DFT results

Task: estimate the HSE06+D3 result for Y2H2SeS3 in Pm.
Answer: average nearest-neighbor distance for selenium atoms 2.753 Å and average nearest-neighbor distance for sulfur atoms 1.815 Å